DFT results

With r2SCAN meta-GGA, we obtain for Sc2Fe3Si3 in P21/m, No. 11 a unit-cell volume of 235.4 Å³, a number of formula units Z of 2 and a volume per atom of 14.71 Å³.
Calculations on Th3Tl5 in Cmcm with DFT (PBEsol) yield a unit cell volume (32 atoms) of 880.2 Å³.
With DFT (PBEsol), we obtain for Cu3AlGa2Te6 in P31m, No. 157 a volume of the conventional unit cell of 323.3 Å³ and a number of formula units Z of 1.
With DFT-LDA, we obtain for Hf5NiSn3 in P63/mcm, No. 193 a volume of the unit cell (Z = 2) of 346.9 Å³.
Calculations on Ga4InP4As in R3m, No. 160 with DFT-LDA yield a cell volume (hexagonal axes) of 641.0 Å³ and a number of formula units Z of 3.
Calculations on CoPtAgCu in Pmm2, No. 25 with r2SCAN meta-GGA yield a volume of the unit cell (4 atoms) of 56.28 Å³.
Calculations on CaBiO2I in I4mm, No. 107 with MACE-MPA-0 (machine-learned potential) yield a cell volume of 221.8 Å³ and a number of atoms in the cell of 10.
With DFT (PBEsol), we obtain for VZr2N3 in I4/mmm (remark: not the ground state) a conventional cell volume (12 atoms) of 131.3 Å³.
With r2SCAN meta-GGA, we obtain for BaHOI in P63mc, No. 186 a conventional cell volume (Z = 2) of 212.6 Å³.
With HSE06 hybrid DFT, we obtain for Rh2InSn3 in Fmm2, No. 42 a cell volume V (24 atoms) of 467.2 Å³ and a volume per atom of 19.47 Å³.
Calculations on Ba3FeO5 in Cm, No. 8 with r2SCAN+U yield a volume of the unit cell (Z = 4) of 649.4 Å³.
With SCAN, we obtain for SrBaAgBi in F-43m, No. 216 a volume of the conventional unit cell (16 atoms) of 548.8 Å³.
Calculations on stannite-type Cu2HgSnSe4 with SevenNet-l3i5 (machine-learned potential) yield a conventional cell volume (16 atoms) of 408.9 Å³.
Calculations on ThUP2 in R-3m, No. 166 with DFT (PBE) yield a unit cell volume (hexagonal axes) of 281.0 Å³, a number of formula units Z of 3 and a volume per atom of 23.42 Å³.
Calculations on C2Si3 in Imm2, No. 44 with DFT-LDA yield a cell volume of 229.5 Å³ and a number of atoms in the cell of 20.
Calculations on SrCaN2 in C2/m with r2SCAN meta-GGA yield a unit cell volume of 317.8 Å³ and a number of formula units Z of 4.
With r2SCAN meta-GGA, we obtain for LaPdIn in Pnma, No. 62 a conventional cell volume of 289.6 Å³, a number of formula units Z of 4 and a volume per atom of 24.13 Å³.
With r2SCAN meta-GGA, we obtain for Hf2ZrB4 in Immm, No. 71 a conventional cell volume (14 atoms) of 164.8 Å³ and a volume per atom of 11.77 Å³.
Calculations on LiNbO3-type ZnGeO3 in R3c, No. 161 with r2SCAN meta-GGA yield a unit cell volume (hexagonal axes, 30 atoms) of 284.4 Å³ and a volume per atom of 9.480 Å³.
With r2SCAN meta-GGA, we obtain for KHgF3 in Pnma a unit-cell volume (Z = 4) of 344.0 Å³.
With GFN1-xTB (tight binding), we obtain for fcc Cu a unit cell volume (4 atoms) of 55.90 Å³ and a volume per atom of 13.98 Å³.
Calculations on γ-La with HSE06 hybrid DFT yield a unit cell volume of 78.89 Å³ and a number of atoms in the cell of 2.
With r2SCAN meta-GGA, we obtain for Ti5Re4 in P-3m1 a cell volume (Z = 1) of 138.2 Å³.
With r2SCAN meta-GGA, we obtain for Sc2PdAl in Fm-3m, No. 225 a cell volume V of 302.6 Å³ and a number of atoms in the cell of 16.
Calculations on PtTe2 in P-3m1, No. 164 with vdW-DF3-opt2 yield a cell volume (3 atoms) of 75.25 Å³.
With rVV10, we obtain for hcp Re in P63/mmc a volume of the unit cell (2 atoms) of 30.72 Å³.
With MACE-MPA-0 (machine-learned potential), we obtain for Cu2OSe in P3m1, No. 156 a cell volume of 182.8 Å³, a number of atoms in the cell of 12 and a volume per atom of 15.24 Å³.
Calculations on CaB6N6H2 in P3, No. 143 with r2SCAN+rVV10 yield a conventional cell volume (Z = 1) of 164.6 Å³.
With r2SCAN meta-GGA, we obtain for WRe in Pm-3m, No. 221 a unit cell volume of 30.69 Å³ and a number of atoms in the cell of 2.
Calculations on MgZn2Al2O6 in R3m, No. 160 with r2SCAN meta-GGA yield a cell volume V (hexagonal axes) of 344.6 Å³ and a number of atoms in the cell of 33.
Calculations on AuAgSn in P4/nmm, No. 129 with MS0 yield a cell volume of 117.7 Å³, a number of atoms in the cell of 6 and a volume per atom of 19.62 Å³.
Calculations on CsNpO4 in P4/mmm, No. 123 with DFT (PBE) yield a conventional cell volume of 119.3 Å³, a number of formula units Z of 1 and a volume per atom of 19.88 Å³.